With HSE06 + spin-orbit coupling, we obtain for conduction-band electrons in trigonal MgO6PdTe [P-31c, trigonal] a thermopower at 600 K for a doping level of 1e+18 cm⁻³ of -805 μV K⁻¹, a thermopower at 600 K for a doping level of 1e+19 cm⁻³ of -607 μV K⁻¹, a thermopower at 600 K for a doping level of 1e+20 cm⁻³ of -409 μV K⁻¹ and a thermopower at 600 K for a doping level of 1e+21 cm⁻³ of -214 μV K⁻¹. With SCAN, we obtain for cubic Rh3Sb [Pm-3m, cubic] (biaxial ε∥ = +1.2%, (001) plane) a N(E) within ~0.2 eV of EF of 0.451 states/eV per atom, an avg. Fermi velocity vF of 3.718 10⁵ m/s, a strain-induced change in total energy of 7.145 meV per atom and a half-trace of the in-plane stress tensor (compression negative) of 4.174 GPa. Calculations on orthorhombic CaGaIr [Imma, orthorhombic] with r2SCAN meta-GGA yield an interband ε2 at 0.5 eV of 62, an interband ε2 at 0.75 eV of 42, an interband ε2 at 1 eV of 24, an interband ε2 at 1.25 eV of 15, an interband ε2 at 1.5 eV of 14 and an interband ε2 at 2 eV of 12. With HSE06 + spin-orbit coupling, we obtain for hole-type charge carriers in rhombohedral cesium hexafluoroantimonate [R-3, rhombohedral] (remark: The holes are so heavy that they may hop rather than move in bands, which the calculation assumes) a thermopower at 300 K for a doping level of 1e+18 cm⁻³ of 852 μV K⁻¹, a thermopower at 300 K for a doping level of 1e+19 cm⁻³ of 654 μV K⁻¹, a thermopower at 300 K for a doping level of 1e+20 cm⁻³ of 456 μV K⁻¹ and a thermopower at 300 K for a doping level of 1e+21 cm⁻³ of 256 μV K⁻¹. Calculations on orthorhombic BGa3O6 [Pnma, orthorhombic] (temperature: 300) with r2SCAN meta-GGA yield a lattice thermal conductivity along the most conductive direction at 300 K (BTE, r2SCAN) of 6.10 W m⁻¹ K⁻¹, a lattice contribution to the thermal conductivity at 300 K (directional average, single isotope per element, r2SCAN + BTE) of 5.40 W m⁻¹ K⁻¹, a four-phonon scattering fraction for heat-carrying modes at 300 K from the Boltzmann transport equation with r2SCAN of 6.8 %, a mean free path above which phonons carry half of the heat at 300 K (Boltzmann transport, r²SCAN) of 26.3 nm, a phononic thermal conductivity κph parallel to the crystallographic a axis at 300 K from the BTE at the r2SCAN level of 4.69 W m⁻¹ K⁻¹ and a component of the lattice thermal conductivity tensor along b at 300 K (DFT-r2SCAN, BTE) of 5.14 W m⁻¹ K⁻¹. Calculations on monoclinic lithium tellurate [P2_1/c, monoclinic] with r2SCAN+rVV10 yield a bulk elastic modulus of 102 GPa. With r2SCAN meta-GGA, we obtain for monoclinic Bi2SZr8 [C2/m, monoclinic] a density of electronic states at εF of 0.64 per eV per atom. With r2SCAN meta-GGA, we obtain for orthorhombic BiP2Sc4 [Cmcm, orthorhombic] (remark: metallic, and in good metals electrons carry most of the heat) a ratio of bulk to shear moduli (K/G) of 1.83, a vl of 5.42 km/s, a sound velocity vT (shear mode) of 3.04 km/s, an average acoustic velocity of 3.39 km/s, a θ_Debye of 361 K and a minimum phonon thermal conductivity of 0.82 W m⁻¹ K⁻¹. Calculations on tetragonal InLa5S8 [I-4, tetragonal] (T/K = 600) with r2SCAN meta-GGA yield a cutoff frequency for 50% of the phonon heat transport in 100 nm grains of 35 cm-1 and a cutoff frequency for 90% of the phonon heat transport in 100 nm grains of 120 cm-1. Calculations on orthorhombic GaIrRhSc [Pmmm, orthorhombic] with r2SCAN meta-GGA yield a principal EFG component Vzz at the Ga site of 2.53 ×10²¹ V/m², a Ga-site field-gradient asymmetry parameter of 0.72, a magnitude of the Ga quadrupole coupling constant of 10.5 MHz and a Ga NQR frequency ν_NQR (highest line) of 5.67 MHz. Calculations on orthorhombic calcium titanate [Imma, orthorhombic] with r2SCAN meta-GGA yield an avg. Bader vol. (Ca) of 11.5 Å^3, an avg. Bader vol. (Ti) of 6.7 Å^3 and an avg. Bader vol. (O) of 12.6 Å^3. With r2SCAN meta-GGA, we obtain for a neutral Pt vacancy in Ca6RhPt [P-31c] (32-atom cell) a N(E) within ~0.4 eV of EF of 0.582 states/eV per atom. With HSE06 hybrid DFT, we obtain for Mn diffusing interstitially in bulk 2H-tungsten diselenide (q=+2, unpaired electrons: 5) (remark: this method missed its lab check) a (0 0 1) in-plane migration barrier of 0.78 eV. Calculations on holes in ZnCN2 [I-42d] with r2SCAN + spin-orbit coupling yield a thermopower at 300 K for a doping level of 1e+18 cm⁻³ of 720 μV K⁻¹, a thermopower at 300 K for a doping level of 1e+19 cm⁻³ of 521 μV K⁻¹, a thermopower at 300 K for a doping level of 1e+20 cm⁻³ of 323 μV K⁻¹ and a thermopower at 300 K for a doping level of 1e+21 cm⁻³ of 129 μV K⁻¹. With r2SCAN meta-GGA, we obtain for a neutral Y vacancy in orthorhombic O7TaY3 [C222_1, orthorhombic] (Y-rich chemical potential, lattice site 8c, frac. coords. [0.23, 0.27, 0.26]) a formation energy before geometry optimization of 15.83 eV and a change in total magnetic moment of 1 μB. Calculations on triclinic GaO5V2 [P-1, triclinic] with r2SCAN+U yield a stiffness coefficient c45 of -1.3 GPa, a stiffness coefficient c46 of -0.1 GPa and a stiffness coefficient c56 of 16.2 GPa.